DFT-r2SCAN predicts that trigonal Ir3Si2 in P-3m1 has a unit-cell volume (5 atoms) of 70.54 Å³ and a volume per atom of 14.11 Å³.